Compound & Space group & Method & C$_{V}$,m at 50 K [J/(mol K)] & C$_{V}$,m at 100 K [J/(mol K)] & C$_{V}$,m at 200 K [J/(mol K)] & C$_{V}$,m at 298 K [J/(mol K)] & C$_{V}$,m at 600 K [J/(mol K)] & C$_{V}$,m at 1000 K [J/(mol K)] \\
\hline
Be$_{2}$RbPH$_{2}$ & Cmcm, orthorhombic & r²SCAN & 24.6 & 40.8 & 67.8 & 87.6 & 121.2 & 136.8 \\
SrSiB$_{2}$O$_{6}$ & R$\bar{3}$, rhombohedral & r²SCAN & 17 & 48 & 105 & 146 & 206 & 231 \\
ZnAlF$_{5}$·2H$_{2}$O & Imma, orthorhombic & r²SCAN & 34 & 88 & 169 & 212 & 261 & 282 \\
K5ThF9 & Cmc21 & r²SCAN & 104 & 218 & 314 & 344 & 366 & 370 \\
BaMn(AsO4)2 & C2/m & r2SCAN+U & 40 & 94 & 172 & 216 & 270 & 288 \\
TaHoCa$_{2}$O$_{6}$ & P2$_{1}$/c, monoclinic & r²SCAN & 34 & 90 & 164 & 200 & 234 & 244 \\
ZnAlCr$_{4}$S$_{8}$ & F$\bar{4}$3m, no. 216 & r²SCAN & 43 & 146 & 265 & 307 & 337 & 344 \\
RuSbAs & Pmn2$_{1}$, orthorhombic & r²SCAN & 15.3 & 43.2 & 64.2 & 69.6 & 73.5 & 74.4 \\
CsPr(SO4)2 & Pnna & r²SCAN & 56 & 107 & 163 & 200 & 259 & 282 \\
AlGeSe3 & P-31m & r2SCAN+rVV10 & 35.0 & 75.0 & 106.5 & 116.0 & 122.5 & 124.0 \\
Li2CuO2 & Immm & r²SCAN & 7.5 & 26.5 & 68.0 & 91.5 & 115.0 & 121.0 \\
HgCuSeCl & Pbam, orthorhombic & r²SCAN & 49.2 & 75.2 & 91.6 & 96.0 & 98.8 & 99.6 \\